At the r²SCAN+rVV10 level, GaAs(100) [F-43m] on a BeTe(100) [F-43m] substrate, coincidence cell 2 shows a minimum film–substrate interatomic distance of 2.25 Å.

At the r²SCAN+rVV10 level, NbSe2(0001) [P63/mmc] on a CeO2(111) [Fm-3m] substrate shows a shortest distance across the interface of 3.03 Å and a dipole-induced potential shift at the interface of 0.140 eV.

At the r²SCAN+rVV10 level, Er(10-10) [P63/mmc] on a GeS(100) [Pnma] substrate shows a shortest distance across the interface of 2.66 Å and a dipole-induced potential shift at the interface of -0.25 eV.

At the r²SCAN+rVV10 level, Ni3Se2(10-11) [R32] on a BaAgSb(0001) [P63/mmc] substrate, coincidence cell 2 shows a shortest distance across the interface of 2.86 Å and a dipole-induced potential shift at the interface of 3.07 eV.

According to r²SCAN+rVV10, BiOF(001) [P4/nmm] on a Si(100) [Fd-3m] substrate has a shortest distance across the interface of 1.78 Å and a dipole-induced potential shift at the interface of -1.75 eV.

According to r²SCAN+rVV10, NdGa2(10-12) [P6/mmm] on a GaSb(100) [F-43m] substrate has a shortest distance across the interface of 2.48 Å and a dipole-induced potential shift at the interface of -1.18 eV.

According to r²SCAN+rVV10, V2B3(010) [Cmcm] on a FeAs2(101) [Pnnm] substrate has a shortest distance across the interface of 2.29 Å and a dipole-induced potential shift at the interface of -0.45 eV.

At the r²SCAN+rVV10 level, ScAs(100) [Fm-3m] on a TmNiSb(100) [F-43m] substrate shows a shortest distance across the interface of 2.44 Å and a dipole-induced potential shift at the interface of 0.54 eV.

According to r²SCAN+rVV10, P4/mmm MnPd(110) on P-6m2 ZrTe(10-11) has a shortest distance across the interface of 2.60 Å.

According to r²SCAN+rVV10, Mn5Ge3(0001) [P63/mcm] on an InN(0001)A [P63mc] substrate has a shortest distance across the interface of 1.93 Å and a dipole-induced potential shift at the interface of -0.683 eV.

According to r²SCAN+rVV10, NbRu(110) [P4/mmm] on a TiO2(101) [I41/amd] substrate has a shortest distance across the interface of 1.94 Å and a dipole-induced potential shift at the interface of -0.59 eV.

According to r²SCAN+rVV10, NbGe2(10-10) [P6222] on an AlGaAs2(100) [P-4m2] [zincblende (110)] substrate has a shortest distance across the interface of 2.44 Å and a dipole-induced potential shift at the interface of -0.73 eV.

According to r²SCAN+rVV10, Hf(0001) [P63/mmc] on a Si(100) [Fd-3m] substrate has a shortest distance across the interface of 2.61 Å and a dipole-induced potential shift at the interface of 0.03 eV.

At the r²SCAN+rVV10 level, LuPd(110) [Pm-3m] on a Dy2O2Te(103) [I4/mmm] substrate shows a shortest distance across the interface of 2.14 Å and a dipole-induced potential shift at the interface of 0.46 eV.

At the r²SCAN+rVV10 level, IrO2(100) [P42/mnm] on a Ga2Se3(010) [Cc] substrate, coincidence cell 2 shows a shortest distance across the interface of 1.84 Å and a dipole-induced potential shift at the interface of 1.06 eV.

At the r²SCAN+rVV10 level, FeNi(001) [P4/mmm] on a ZnP2(001) [P43212] substrate shows a shortest distance across the interface of 2.19 Å and a dipole-induced potential shift at the interface of 0.41 eV.